| compound | symmetry | system | method | remark | midgap formation energy [eV] |
|---|---|---|---|---|---|
| massicot (PbO) | - | substitutional C on the O site (C_{O}), at the defect's most favorable μ limit | r²SCAN+rVV10 with HSE06 band edges | - | 3.11 |
| AgInSeS | I212121 | Se vacancy, in the growth that favours it most | r²SCAN+rVV10 with HSE06 band edges | further charges may be stable | 1.59 |
| SrCa2O3 | P-3m1 | interstitial H, in the growth that favours it most | r²SCAN with HSE06 band edges | - | 1.27 |
| CrVO4-type InPO4 | - | O vacancy (V_{O}), 8f site at (0, 0.25, 0.06), most favorable growth conditions for the defect | r²SCAN with HSE06 band edges | further charges may be stable | 1.06 |